Simulation summary

Compound	Space group	Case	Functional	Remark	Result	experimental value
AuRhF₅	C2/c, monoclinic	-	r²SCAN	-	density 6.22 g/cm³	-
Sr2Pt3AlGe4	P-4m2	-	r²SCAN	-	density 9.05 g/cm³	-
ordered Ba₀.₅Sr₀.₅O₄	P2/m, monoclinic	1 + 1 superlattice	PBEsol	-	density 3.716 g/cm³; mean distance to the nearest neighbour 1.614 Å; lattice constant a 6.118 Å; lattice constant b 3.618 Å; lattice constant c 7.126 Å; β of the conventional cell 90.53 °	-
LaTlSe₂	R3̄m, rhombohedral	-	r²SCAN	-	density 6.432 g/cm³; mean distance to the nearest neighbour 3.111 Å; lattice constant a 4.414 Å; lattice constant c 23.00 Å; mean distance from the La site to its 6 nearest neighbours 3.025 Å	-
Cu2ZnO4	Fd-3m	-	r²SCAN	-	density 6.03 g/cm³; energy above competing phases -16 meV/atom; cohesive energy 3.88 eV/atom	-
NaAgMgGeO₄	Pc, monoclinic	-	r²SCAN	-	density 4.47 g/cm³; energy above competing phases 31 meV/atom; cohesive energy 4.46 eV/atom	-
AlSi₃PSe₆	R3m, rhombohedral	-	r²SCAN+rVV10	-	density 3.56 g/cm³; cohesive energy 3.93 eV/atom	-
CuSc2TeO6	P42/mnm	-	r²SCAN+rVV10	-	density 5.07 g/cm³; energy above competing phases 321 meV/atom; cohesive energy 5.38 eV/atom; states at Fermi level 0.25 per eV per atom	-
TiV3In2B2	P3m1	-	r²SCAN	-	density 6.485 g/cm³; mean distance to the nearest neighbour 2.309 Å; lattice constant a 3.115 Å; lattice constant c 13.77 Å; mean distance from the B site to its 6 nearest neighbours 2.110 Å	-
Mg₃SnTe₄	I4̄2m, tetragonal	-	r²SCAN+rVV10	elastically unstable	density 4.04 g/cm³	-
Au₃Al	C2/m, monoclinic	-	r²SCAN	-	density 15.2 g/cm³	-
ZnAlSbTe	R3m, rhombohedral	-	r²SCAN+rVV10	-	density 4.89 g/cm³; energy above competing phases 137 meV/atom; cohesive energy 2.93 eV/atom; states at Fermi level 0.02 per eV per atom	-
amorphous Ge₁₂Sb₃₄Se₅₄	-	-	r²SCAN+rVV10	a learned potential made the glass	density 5.09 g/cm³	-
TlLuTe₂	P6₃/mmc, hexagonal	-	HSE06	-	density 7.737 g/cm³; mean distance to the nearest neighbour 3.158 Å; lattice constant a 4.368 Å; lattice constant c 16.48 Å; mean distance from the Tl site to its 6 nearest neighbours 3.487 Å	TlLuTe2 (α-NaFeO2 type, R-3m): density = 7.73 g/cm³ (X-ray density)
Hf₃₆AgSi₁₇C₁₈	P6̄m2, hexagonal	no spin	r²SCAN	-	density 10.73 g/cm³; cohesive energy 7.05 eV/atom; states at Fermi level 0.377 per eV per atom	-
CuCdSi₃As₅	C222₁, orthorhombic	-	r²SCAN+rVV10	-	density 4.86 g/cm³; energy above competing phases 38 meV/atom; cohesive energy 3.62 eV/atom	-